{"compound": "hexagonal NiHf2GeTe5", "space_group": "P6_3/mmc", "method": "r2SCAN+rVV10", "unit cell volume [Å³]": 467.6, "number of atoms in the cell": 18}
{"compound": "AuSnAs", "space_group": "P213", "method": "r2SCAN+rVV10", "unit cell volume [Å³]": 262.7, "number of formula units Z": 4}
{"compound": "trigonal HgGaTeI", "space_group": "P3m1", "method": "DFT (LDA)", "volume of the conventional unit cell (4 atoms) [Å³]": 121.1}
{"compound": "trigonal Ta3Ti3C4", "space_group": "P3m1", "method": "DFT-PBEsol", "conventional cell volume [Å³]": 125.5, "number of atoms in the cell": 10, "volume per atom [Å³]": 12.55}
{"compound": "rhombohedral LuMnMo2ReO12", "space_group": "R3", "method": "r2SCAN+U", "unit cell volume (hexagonal axes) [Å³]": 1063, "number of formula units Z": 3}
{"compound": "cubic MoBr3", "space_group": "Pm-3m", "method": "AM05", "remark": "not the ground state", "cell volume V [Å³]": 127.2, "number of formula units Z": 1, "volume per atom [Å³]": 31.80}
{"compound": "cubic La4Os6O19", "space_group": "I23", "method": "DFT-r2SCAN", "volume of the conventional unit cell [Å³]": 740.7, "number of atoms in the cell": 58, "volume per atom [Å³]": 12.77}
{"compound": "orthorhombic NaIrIn2", "space_group": "Cmcm", "method": "DFT-r2SCAN", "unit cell volume [Å³]": 347.0, "number of atoms in the cell": 16}
{"compound": "Mg2Al2Se5", "space_group": "P-3m1", "method": "vdW-DF3-opt2", "unit cell volume (Z = 1) [Å³]": 209.5}
{"compound": "monoclinic Ag3AlS3", "space_group": "P2_1/c", "method": "DFT-r2SCAN", "conventional cell volume [Å³]": 572.0, "number of atoms in the cell": 28, "volume per atom [Å³]": 20.43}
{"compound": "PdCu5Zn6", "space_group": "Cmmm", "method": "DFT-r2SCAN", "conventional cell volume [Å³]": 306.0, "number of formula units Z": 2}
{"compound": "A15 Cr3Ge", "method": "DFT-PBEsol", "unit cell volume [Å³]": 92.86, "number of atoms in the cell": 8}